formula & space group & case & method & remark & result \\
\hline
lutetium tantalate & I4$_{1}$/a & Mg atom occupying a Lu lattice site (Mg$_{Lu}$) & r2SCAN with HSE06 band edges & - & (-/+) CTL above the VBM 1.01 eV; (-/+) CTL below the CBM 5.00 eV \\
alpha-TiNI & Pmmn & Te on I's site & r2SCAN+rVV10 with HSE06 band edges & further charges may be stable & (2+/3+) CTL above the VBM 0.01 eV; (2+/3+) CTL below the CBM 0.54 eV; (+/2+) CTL above the VBM 0.20 eV; (+/2+) CTL below the CBM 0.35 eV; (-/+) CTL above the VBM 0.41 eV; (-/+) CTL below the CBM 0.14 eV \\
AsCdCsSe$_{3}$ & P2$_{1}$/c & vanadium atom occupying an As lattice site & HSE06 hybrid DFT & - & (+/2+) CTL above the VBM 0.15 eV; (+/2+) CTL below the CBM 2.68 eV; (2-/-) CTL above the VBM 2.19 eV; (2-/-) CTL below the CBM 0.64 eV; (3-/2-) CTL above the VBM 2.52 eV; (3-/2-) CTL below the CBM 0.31 eV \\
BeSe$_{4}$Zn$_{3}$ & P$\bar{4}$3m & H interstitial (H$_{i}$) & HSE06 hybrid DFT & - & (-/+) CTL above the VBM 1.60 eV; (-/+) CTL below the CBM 1.38 eV \\
silicon-nitrogen-oxygen glass (40 at.% Si, 40 at.% N and 20 at.% O) & - & Mg interstitial (Mg$_{i}$), averaged over sites & HSE06 hybrid DFT & this method failed its lab check in oxides; a learned potential made the glass; the carrier often lies away from the defect & (+/2+) CTL above the VBM 2.65 eV; (+/2+) CTL below the CBM 2.04 eV; (0/+) CTL above the VBM 2.61 eV; (0/+) CTL below the CBM 2.07 eV \\
O1-nickel dioxide & P$\bar{3}$m1 & Gd atom occupying a Ni lattice site (Gd$_{Ni}$) & r2SCAN+rVV10 with HSE06 band edges & 4f levels left out & (+/2+) CTL above the VBM 1.19 eV; (+/2+) CTL below the CBM 1.29 eV; (0/+) CTL above the VBM 1.64 eV; (0/+) CTL below the CBM 0.84 eV; (-/0) CTL above the VBM 1.67 eV; (-/0) CTL below the CBM 0.82 eV \\
beta-Ga2O3 & C2/m & As on O's site, site 4i at 0.5 0 0.76 & r2SCAN with HSE06 band edges & further charges may be stable & (0/+) CTL above the VBM 3.14 eV; (0/+) CTL below the CBM 1.04 eV \\
T2-MgAl2C2 & P-3m1 & N on C's site & HSE06 hybrid DFT & - & (0/+) CTL above the VBM 2.48 eV; (0/+) CTL below the CBM 0.01 eV \\
defect chalcopyrite ZnGa2S4 & I-4 & Mg on Ga's site, site 2b at 0 0 0.5 & r2SCAN with HSE06 band edges & further charges may be stable & (-/0) CTL above the VBM 0.70 eV; (-/0) CTL below the CBM 2.84 eV \\
AgAuSe$_{3}$Te & P2$_{1}$/m & F atom occupying a Se lattice site (F$_{Se}$), Wyckoff 2e, x = 0.4, y = 0.25, z = 0.35 & HSE06 hybrid DFT & - & (0/+) CTL above the VBM 0.20 eV; (0/+) CTL below the CBM 0.02 eV \\
AlBa$_{3}$F$_{9}$ & Pnma & Si atom occupying an Al lattice site (Si$_{Al}$) & r2SCAN with HSE06 band edges & - & (-/+) CTL above the VBM 7.02 eV; (-/+) CTL below the CBM 1.93 eV; (3-/-) CTL above the VBM 7.25 eV; (3-/-) CTL below the CBM 1.70 eV \\
ordered Sr$_{2.5}$Ca$_{0.5}$AlO$_{4}$F & Fmm2 & Ho atom occupying a Ca lattice site (Ho$_{Ca}$) & r2SCAN with HSE06 band edges & further charges may be stable; 4f levels left out & (0/+) CTL above the VBM 5.04 eV; (0/+) CTL below the CBM 0.95 eV \\
orthorhombic potassium calcium fluoride & Pnma & Nd atom occupying a Ca lattice site (Nd$_{Ca}$) & HSE06 hybrid DFT & 4f levels left out & (0/+) CTL above the VBM 8.26 eV; (0/+) CTL below the CBM 0.70 eV; (-/0) CTL above the VBM 8.62 eV; (-/0) CTL below the CBM 0.35 eV \\
h-BN & P63/mmc & interstitial P & HSE06 hybrid DFT & - & (+/2+) CTL above the VBM 0.35 eV; (+/2+) CTL below the CBM 5.17 eV; (0/+) CTL above the VBM 1.84 eV; (0/+) CTL below the CBM 3.68 eV; (-/0) CTL above the VBM 2.79 eV; (-/0) CTL below the CBM 2.72 eV \\
4H-silicon carbide & P6$_{3}$mc & Si-O pair (Si$_{C}$–O$_{i}$) & HSE06 hybrid DFT & - & (0/2+) CTL above the VBM 1.37 eV; (0/2+) CTL below the CBM 1.77 eV; (2-/0) CTL above the VBM 2.77 eV; (2-/0) CTL below the CBM 0.37 eV \\
hafnium-silicon-oxygen glass (16.7 at.% Hf, 16.7 at.% Si and 66.7 at.% O) & - & Te atom occupying a Hf site (Te$_{Hf}$), averaged over sites & r2SCAN meta-GGA & the same calculation in HSE06 failed its lab check; a learned potential made the glass & (+/2+) CTL above the VBM 0.47 eV; (0/+) CTL above the VBM 0.16 eV; (-/0) CTL above the VBM 3.35 eV; (0/2+) CTL above the VBM 0.32 eV \\
CaCuFS & P4/nmm & Mn atom occupying a Cu lattice site (Mn$_{Cu}$) & r2SCAN with HSE06 band edges & - & (0/+) CTL above the VBM 2.29 eV; (0/+) CTL below the CBM 0.61 eV; (-/0) CTL above the VBM 2.73 eV; (-/0) CTL below the CBM 0.16 eV \\
AlVO4 & C2/m & O vacancy, site 4i at 0.14 0 0.01 & r2SCAN with HSE06 band edges & further charges may be stable & (+/2+) CTL above the VBM 2.45 eV; (+/2+) CTL below the CBM 1.42 eV \\
cristobalite-like germanium diselenide & I$\bar{4}$2d & vanadium atom occupying a Ge lattice site & r2SCAN+rVV10 with HSE06 band edges & - & (0/+) CTL above the VBM 0.40 eV; (0/+) CTL below the CBM 1.97 eV; (-/0) CTL above the VBM 1.31 eV; (-/0) CTL below the CBM 1.06 eV; (2-/-) CTL above the VBM 2.33 eV; (2-/-) CTL below the CBM 0.04 eV \\
CuGeLa$_{3}$Se$_{7}$ & P6$_{3}$ & Cu vacancy (V$_{Cu}$) & DD-RSH-CAM & further charges may be stable & (0/+) CTL above the VBM 0.28 eV; (0/+) CTL below the CBM 2.16 eV; (-/0) CTL above the VBM 0.38 eV; (-/0) CTL below the CBM 2.06 eV \\
Sb$_{2}$Se$_{2}$Te & R$\bar{3}$m & Se vacancy (V$_{Se}$) & DD-RSH-CAM & further charges may be stable & (0/2+) CTL above the VBM 0.47 eV; (0/2+) CTL below the CBM 0.13 eV \\
ordered Mg$_{0.5}$Hg$_{0.25}$Zn$_{0.25}$Se & I$\bar{4}$2m & Se vacancy (V$_{Se}$) & DD-RSH-CAM & further charges may be stable & (0/2+) CTL above the VBM 1.57 eV; (0/2+) CTL below the CBM 1.19 eV \\
amorphous La2Si2O7 & - & H on O's site, mean over sites & HSE06 hybrid DFT & this method failed its lab check; a learned potential made the glass & (0/+) CTL above the VBM 5.08 eV; (0/+) CTL below the CBM 0.76 eV; (-/0) CTL above the VBM 3.90 eV; (-/0) CTL below the CBM 1.93 eV; (-/+) CTL above the VBM 4.49 eV; (-/+) CTL below the CBM 1.34 eV \\
zircon scandium vanadate & - & F atom occupying an O lattice site (F$_{O}$) & r2SCAN with HSE06 band edges & further charges may be stable & (0/+) CTL above the VBM 3.02 eV; (0/+) CTL below the CBM 1.14 eV \\